Computed values

Crystal; Space group; Theory; Remark; Result
SnGe2Te3; Immm; r2SCAN+rVV10; has imaginary modes; largest imaginary phonon frequency -94 1/cm
Mn2SnF8; C2/m; r2SCAN+U; has imaginary modes; "largest imaginary phonon frequency -47 1/cm; frequency of the highest phonon mode 655 1/cm; zone-center wavenumber ν_LO of the highest longitudinal mode 655 1/cm"